Simulation summary

Task: estimate the DFT-LDA result for Sn4TiS4Se6 in P3m1, #156 (remark: doubtful: the gap is so narrow that the bands may be inverted).
Answer: hole effective mass mh* harmonically averaged over directions 0.151 mₑ